r2SCAN+rVV10 run on monoclinic AlTeS3 [P21/c, No. 14] finished: ratio of bulk to shear moduli (K/G) = 1.56, longitudinal elastic wave velocity (v_l) = 3.53 km s⁻¹, transverse wave speed c_T = 2.07 km s⁻¹, average elastic wave velocity v_m = 2.30 km s⁻¹, Θ_D = 234 K, minimum lattice thermal conductivity = 0.50 W/(m·K)